Y₂NiZn₅ (#63); r²SCAN; perceptual lightness L* 84; CIELAB red-green coordinate a* -2; colour coordinate b* 9; chroma in the CIE L*a*b* colour space 9
BaHfOS₂ (#123), electrons; HSE06 + SOC; maximum power factor per unit relaxation time (PF/τ) at 300 K 4.1 ×10¹⁰ W/(m K² s); maximum power factor per unit relaxation time (PF/τ) at 600 K 11 ×10¹⁰ W/(m K² s); maximum power factor per unit relaxation time (PF/τ) at 900 K 21 ×10¹⁰ W/(m K² s)
LaMn₂SiN (#63); r2SCAN shifted to the HSE06 gap; computed E_onset − Eg 0.04 eV; direct absorption onset at α = 10 μm⁻¹ 0.83 eV; absorption coefficient at 589 nm from direct transitions 54 per μm; photovoltaic efficiency limit of a 0.5 μm film from direct optical transitions 0.4 %
ScZr₂Au (#99); r²SCAN; bare intraband plasma frequency ħω_p 3.11 eV; minimum unscreened plasma energy over polarizations 2.84 eV; lowest bulk plasmon energy 13.67 eV; −Re(ε)/Im(ε) at a wavelength of 633 nm 0.47; percentage of solar radiation absorbed by an opaque slab 38 %; light transmittance τv of a 10 nm layer 26 %
Ba₈Mo₈O₃₁(O₂) (#1); derived from HSE06, and from the study of self-trapping (r2SCAN, with the carrier's self-interaction removed), with any spin-orbit correction; computed separation of the self-trapped hole level from the CBM (any SOC correction included in the gap) 2.37 eV
Ba2Ta2O7 (Imma); DD-r2SCANH; computed band gap 5.24 eV
Ta₂NbMo (#225); r²SCAN; wavelength at the reflectance minimum 540 nm; dip reflectance 49 %
Cd₄GeS₅ (#139); r²SCAN; ρ 5.621 g/cm3; average nearest-neighbour interatomic distance 2.717 angstrom; a 3.846 angstrom; c 27.26 angstrom; mean distance between the germanium site and the 6 closest atoms 2.718 angstrom
InGa₄As₂Sb₃ (#160); GGA-PBEsol (remark: without LO-TO splitting); top zone-centre optical mode 250 cm-1
Mn₆SnPo₄ (#139); r2SCAN+rVV10; cell volume per atom 28.2 Å^3/atom
Bi₂Ge₂S₅ (#164); r2SCAN + SOC (remark: The undoped crystal's own electrons and holes change the coefficient by 10 μV/K or more up to 10¹⁹ per cm³ at 600 K and up to 10²⁰ at 900 K, and the second set's often at heavier doping and lower temperature too. Those values hang on the gap, and on giving electrons and holes the same relaxation time. r2SCAN usually makes a gap too narrow. HSE06 gives these bands a gap of 0.62 eV); intrinsic S at 600 K 99 μV/K; intrinsic S at 900 K 54 μV/K
cubic BAs, H in an interstitial position; the study of a defect in HSE06 (with r2SCAN+rVV10's lattice and size correction); HSE06 donor charge transition level below the conduction band minimum 1.07 eV; EA − E_VBM of the defect (HSE06) 1.09 eV; HSE06 ionization energy of the deepest defect level, measured from the nearer band edge 0.76 eV
K₂NaSb (#216); r2SCAN+rVV10; shear modulus G 10 GPa; Young's modulus 25 GPa
K₂DyPuO₆ (#225); r²SCAN (remark: 4f levels left out); computed lowest direct bandgap 2.15 eV; computed band gap including spin-orbit coupling 1.62 eV
LaYAuZn (#216); r²SCAN; mean atoms-in-molecules (AIM) basin volume for La 23.0 Å³; mean atoms-in-molecules (AIM) basin volume for Y 17.6 Å³; mean atoms-in-molecules (AIM) basin volume for Au 33.0 Å³; mean atoms-in-molecules (AIM) basin volume for Zn 26.0 Å³
Zr₄BN₃ (#221), 8 GPa; r²SCAN; DOS within ~0.2 eV of EF 0.293 states/eV per atom
tetragonal Hf₅Te₄ (110)/monoclinic HfS₃ (001) stack; r2SCAN+rVV10 (remark: this method failed a lab check: work of separation); work of separation 1.05 J/m2
HfZrO4 (Pc), La on Hf's site next to Si on Hf's site, an ordered alloy; HSE (remark: some electrons of La_Hf–Si_Hf(-3) may be the host's own; some electrons of Si_Hf(-2) may be the host's own); pair binding energy (energy released on pairing) for EF at the CBM -0.02 eV
Ba₂Nb₂O₇ (#36), native O interstitial, at the chemical potential limit most favorable to the defect; r2SCAN with HSE06 band edges (remark: further charges may be stable); formation energy at the VBM for charge state +3 -1.79 eV; formation energy at the VBM for charge state +2 -0.44 eV; formation energy at the VBM for charge state +1 0.88 eV; formation energy at the VBM for charge state 0 2.43 eV; formation energy at the VBM for charge state -1 4.49 eV; formation energy at the VBM for charge state -2 6.51 eV
Nb₂CTeSe (#156); r2SCAN+rVV10; shear modulus G 48.0 GPa; Young's modulus 117 GPa; Poisson ratio (ν) 0.21; ρ 7.26 g/cm3; bulk modulus (K) 56.4 GPa; universal elastic anisotropy (AU) 3.1
ordered Mg₀.₂Zn₀.₈Se (#156); r²SCAN; ρ 4.82 g/cm3; energy relative to competing phases 14 meV per atom; cohesive energy Ec 2.99 eV atom⁻¹
Zr2NiRh (Amm2); r²SCAN; mean Bader charge on zirconium atoms 1.52 e; mean Bader charge on nickel atoms -1.31 e; mean Bader charge on rhodium atoms -1.74 e
GaAlP2 (R3m); r2SCAN + SOC; undoped a-axis Seebeck coefficient at 900 K -94 μV/K; intrinsic Seebeck coefficient along the c axis at 900 K -351 μV/K
La₄BiTe₇ (#111); r2SCAN+rVV10; formation energy -1.59 eV atom⁻¹